PtS (P42/mmc) was studied in HISS, where its cell volume V equals 73.99 Å³ and its number of atoms in the cell equals 4.
Within r2SCAN+rVV10, NdNi2Si2 (I4/mmm) is found to have a cell volume V of 154.7 Å³ and a number of atoms in the cell of 10.
Within DFT-PBEsol, Lu2 O7 Pb2 (C2/m, #12) is found to have a cell volume V of 364.0 Å³ and a number of formula units Z of 2.
As1 Ba2 Lu1 O6 (Fm-3m, #225) was studied in AM05, where its cell volume V equals 542.1 Å³ and its number of formula units Z equals 4.
Within HSE06+D3, Ge2Sn3S2Se8 (P3m1) is found to have a cell volume V of 367.7 Å³ and a number of formula units Z of 1.
Al2 As5 Ga4 In2 N3 (Pm, #6) was studied in DFT-r2SCAN, where its cell volume V (16 atoms) equals 301.6 Å³.
O26 Re2 Te5 Zn4 (R-3, #148) was studied in r2SCAN+rVV10, where its cell volume V (hexagonal axes) equals 1358 Å³ and its number of atoms in the cell equals 111.
Within DFT-PBE, K1 Nb1 S3 (R3m, #160) is found to have a cell volume V (hexagonal axes) of 363.3 Å³ and a number of atoms in the cell of 15.
Au1 Pd1 Tl1 Zr1 (F-43m, #216) was studied in SevenNet-0 (machine-learned potential), where its cell volume V equals 315.2 Å³ and its number of formula units Z equals 4.
Within DFT-PBE, Co1 Mn2 Sn1 (Pmm2, #25) is found to have a cell volume V (4 atoms) of 56.96 Å³.
Au1 Pd2 Sn1 (P-6m2, #187) was studied in vdW-DF-cx (remark: doubtful: it relaxed to a cell whose proportions differ from the given one's by over 8%), where its cell volume V (Z = 1) equals 69.65 Å³.
Within r2SCAN+rVV10, C2 Ca1 O6 Sn1 (P21, #4) is found to have a cell volume V of 259.0 Å³, a number of atoms in the cell of 20 and a volume per atom of 12.95 Å³.
Nb2InC MAX phase (P63/mmc) was studied in CHGNet 0.3.0 (machine-learned potential), where its cell volume V (Z = 2) equals 129.8 Å³.
Within r2SCAN+U, O6 Pu1 W1 (R-3, #148) is found to have a cell volume V (hexagonal axes, 24 atoms) of 346.6 Å³ and a volume per atom of 14.44 Å³.
Within r2SCAN+rVV10, C6H4O2NCl (P-1, #2) is found to have a cell volume V (28 atoms) of 296.8 Å³ and a volume per atom of 10.60 Å³.
Ni3 Sn1 (Pmmn, #59) was studied in MACE-MPA-0 (machine-learned potential), where its cell volume V (8 atoms) equals 103.5 Å³.
C4H12I4N2 (P-1) was studied in DFT-HSE06, where its cell volume V equals 355.5 Å³ and its number of atoms in the cell equals 22.
Within HSE06+D3, Xe (P63/mmc, #194) is found to have a cell volume V of 144.6 Å³ and a number of atoms in the cell of 2.
Co1 Pd2 S4 (Fd-3m, #227) was studied in DFT-r2SCAN, where its cell volume V (56 atoms) equals 952.6 Å³.
Within DFT-r2SCAN, MnCoSn4 (I422) is found to have a cell volume V (Z = 2) of 233.3 Å³.
Within DFT (LDA), Bi1 Rb1 S1 Te1 (R3m, #160) is found to have a cell volume V (hexagonal axes, 12 atoms) of 383.1 Å³.
Bi1 La1 O8 V2 (I-4m2, #119) was studied in DFT-PBEsol, where its cell volume V equals 350.6 Å³ and its number of formula units Z equals 2.
Within r2SCAN+rVV10, Li3SmCl6 (R3) is found to have a cell volume V (hexagonal axes, 30 atoms) of 648.9 Å³.
O4 Pb3 (Pbam, #55) was studied in DFT-r2SCAN, where its cell volume V (14 atoms) equals 237.8 Å³.
In1 La6 Pb2 (P-62m, #189) was studied in PET-OMat-S (machine-learned potential), where its cell volume V (Z = 1) equals 312.1 Å³.
Within DFT-PBE, Au1 Pd1 Sn8 (C222, #21) is found to have a cell volume V (20 atoms) of 510.5 Å³.
Within PET-OMAD-S (machine-learned potential), Cu6 Pt1 (R-3, #148) is found to have a cell volume V (hexagonal axes, Z = 3) of 250.6 Å³.
Within DFT-r2SCAN, Ti5CuZn4 (Pmma) is found to have a cell volume V of 304.6 Å³ and a number of formula units Z of 2.
Ag5Au2 (I4/mmm) was studied in DFT-PBEsol, where its cell volume V (14 atoms) equals 234.3 Å³ and its volume per atom equals 16.73 Å³.
Within MACE-MPA-0 (machine-learned potential), MoPd5 (Cmmm) is found to have a cell volume V (Z = 2) of 183.9 Å³ and a volume per atom of 15.32 Å³.
Ge1 Pd2 Si1 (Pmn21, #31) was studied in MACE-MPA-0 (machine-learned potential), where its cell volume V equals 124.2 Å³ and its number of formula units Z equals 2.
Mo2 O12 Ra4 Th1 (R-3m, #166) was studied in DFT-r2SCAN, where its cell volume V (hexagonal axes) equals 906.9 Å³ and its number of atoms in the cell equals 57.